Simulation summary

Calculations on Sc4TaN5 (Immm, orthorhombic) with r2SCAN+rVV10 yield a volume of 11 Å³/atom. With B3LYP, we obtain for strontianite (SrCO3) (Pnma) an elastic constant C33 of 98.6 GPa, an elastic constant C44 of 33.4 GPa and an elastic constant C66 of 24.3 GPa. Calculations on C14H18BrNO3 (P-1) with HSE06 yield a calculated least direct gap of 3.56 eV and a calculated band gap with spin-orbit coupling of 3.52 eV. Calculations on ScNiGe3 (Cmmm, orthorhombic) with r2SCAN yield a plasma frequency of 3.99 eV, a rms Fermi velocity of 6.24 ×10⁵ m/s, a resistivity times mean free path of 20.9 ×10⁻¹⁶ Ω m², a lowest plasma frequency of 2.42 eV, a highest plasma frequency of 4.66 eV and a resistivity times mean free path along best axis of 15.5 ×10⁻¹⁶ Ω m². Calculations on Cs2FeCuH6 (P-3m1, trigonal) with r2SCAN yield a density of 4.11 g/cm³. Calculations on conduction-band electrons in cation-ordered rock-salt Li3NbO4 with HSE06 with spin–orbit coupling yield a Seebeck coefficient at 600 K (doping 1e+18 per cm³) of -709 μV/K, a Seebeck coefficient at 600 K (doping 1e+19 per cm³) of -511 μV/K, a Seebeck coefficient at 600 K (doping 1e+20 per cm³) of -314 μV/K and a Seebeck coefficient at 600 K (doping 1e+21 per cm³) of -130 μV/K. Calculations on α-La2W2O9 with r2SCAN yield an electronic permittivity by r2SCAN of 4.54. Calculations on Ti2VRh9 (P4/mmm, tetragonal) with r2SCAN yield a width of hyperbolic range of 0.00 eV and a mean interband ε2 from 800 to 2500 nm of 51. Calculations on GaVMo3S8 (R3m, rhombohedral) with r2SCAN (remark: has imaginary modes) yield a most imaginary phonon frequency of -37 cm-1 and a highest phonon frequency of 489 cm-1. Calculations on YIr2AlB (Cmcm, orthorhombic) with r2SCAN yield an electrons per atom (filled shells, B 2p) of 2.4 and a band centre from the Fermi level (filled shells, B 2p) of -3.70 eV. With r2SCAN, we obtain for HfSnO4 (Cmmm, orthorhombic) (at 300 K) a median free path (heat carriers) of 76 nm, a median speed (heat carriers) of 3.5 km/s and a median lifetime (heat carriers) of 20 ps. With r2SCAN with spin–orbit coupling, we obtain for conduction-band electrons in ZnGa2S4 (P-42m, tetragonal) a highest power factor over relaxation time (with a coefficient of at least 100 microvolt per K, 300 K) of 1.9 ×10¹⁰ W/(m K² s), a highest power factor over relaxation time (with a coefficient of at least 100 microvolt per K, 600 K) of 12 ×10¹⁰ W/(m K² s) and a highest power factor over relaxation time (with a coefficient of at least 100 microvolt per K, 900 K) of 34 ×10¹⁰ W/(m K² s). Calculations on the (0 0 1) facet of Ag2BeSnSe4 (I-42m, tetragonal) with r2SCAN+rVV10 (remark: may be polar) yield a surface energy of 1.1 J/m2. Calculations on the v_V× defect in BaNb2V2O11 (R-3m, rhombohedral) (V-rich) with r2SCAN yield a unrelaxed formation energy of 16.94 eV and a change of net moment of 1 μB. Calculations on In8SbAs7 (F-43m) (at 300 K) with r2SCAN+rVV10 yield a cubic forces at classical thermal displacements percent of harmonic of 18 and a four phonon percent of heat carrying phonons scattering of 20. With r2SCAN, we obtain for CaIrAl4 (Pmma, orthorhombic) a resistivity times mean free path along worst axis of 31.6 ×10⁻¹⁶ Ω m². Calculations on ordered Ba0.5Sr0.5V2N4 (P-31m, trigonal) (at 300 K) with r2SCAN yield a median free path (heat carriers) of 36 nm, a median speed (heat carriers) of 2.9 km/s and a median lifetime (heat carriers) of 13 ps. When ZnO (P63mc) is measured, the hole mass is 0.59 m_e (overall value). With LDA, we obtain for wurtzite ZnO (P63mc) a hole mass (harmonic mean over directions) of 0.449 m_e. With HSE06, we obtain for AgCuSb2Se4 (C2/c) a calculated band gap of 1.4 eV. With r2SCAN, we obtain for Fe63Pt15Si12B10 metallic glass (remark: a learned potential made the glass) a density of 9.49 g/cm³. With r2SCAN+rVV10, we obtain for Na2BaTe (I4/mmm, tetragonal) a bulk modulus of 15 GPa. With evGW0 from r2SCAN, we obtain for Y2HfO5 (Cmcm) a least direct gap by evGW0 of 6.73 eV. Calculations on the (1 0 0) facet of Li2Ca(CO3)2·2H2O (P2_1/c, monoclinic) with r2SCAN+rVV10 yield a surface semilocal ionisation energy of 6.10 eV and a surface semilocal electron affinity of 0.33 eV. Calculations on In5AlAs3Bi3 (P3m1, trigonal) (on the lattice of In5AlAs3Sb3) with WC yield a calculated band gap of 0.0 eV. With r2SCAN, we obtain for Tb8Rh5C12 (C2/m, monoclinic) a bulk modulus of 120 GPa. With r2SCAN, we obtain for BaAuAl2 (Cmcm, orthorhombic) an absorption of a small sphere in water (400 to 700 nm) of 21 μm²/μm³ and an absorption of a small sphere in water (700 to 1350 nm) of 7.8 μm²/μm³. Calculations on Nb4NiGa (P4/mcc, tetragonal) with r2SCAN yield a calculated band gap of 0.0 eV. Calculations on HfZr2O6 (Cm, monoclinic) with r2SCAN yield a lowest optical phonon at the zone centre (negative if imaginary) of 102.7 cm⁻¹, a mean electronic relative permittivity of 4.217 and a long-wavelength refractive index (mean over directions) of 2.053. With r2SCAN, we obtain for TiTa8Nb2 (C2/m, monoclinic) a net magnetic moment of 0.0 μB/atom. With r2SCAN+rVV10, we obtain for LiSH·H2O (C2/m, monoclinic) a gap slope with pressure of 144 meV/GPa, a calculated gap slope with log volume of -3.07 eV, a calculated least direct gap slope with log volume of -2.34 eV and a hydrostatic bulk modulus of 21.4 GPa. With r2SCAN+rVV10, we obtain for Ba11Ta6S26 (P1, triclinic) a shear modulus of 16.4 GPa, a Young's modulus of 43.5 GPa, a Poisson ratio of 0.32, a density of 5.04 g/cm³, a hydrostatic bulk modulus of 40.3 GPa and a universal anisotropy index of 1.3. Calculations on an isolated sheet of ordered GaSe0.5S0.5 (R3m, rhombohedral) (3 layers) with PBEsol+D3(BJ)+SOC (remark: doubtful) yield a surface ionization energy of 5.2 eV.